* ScZr3O in Pm-3m: OFR2 volume of the conventional unit cell 92.63 Å³, number of atoms in the cell 5
* Ge2STe in R3m: optB86b-vdW volume of the conventional unit cell (hexagonal axes) 285.2 Å³, number of atoms in the cell 12
* Sr2PtSeO6 in C2/m: DFT (PBE) volume of the conventional unit cell (20 atoms) 313.1 Å³
* Na2TiFCl4 in P4/mmm: DFT (PBEsol) volume of the conventional unit cell (Z = 1) 179.9 Å³, volume per atom 22.48 Å³
* InAuSb2 in P3m1: DFT (PBEsol) volume of the conventional unit cell (Z = 1) 124.2 Å³, volume per atom 31.06 Å³
* Cu3Zn3In in P2_1/m: r2SCAN meta-GGA volume of the conventional unit cell (70 atoms) 1007 Å³
* Sr2Zn2In2GaSn3 in C2: r2SCAN meta-GGA volume of the conventional unit cell 519.5 Å³, number of atoms in the cell 20
* Ti3O3N2 in Immm: HSE06 hybrid DFT volume of the conventional unit cell (Z = 2) 192.3 Å³, volume per atom 12.02 Å³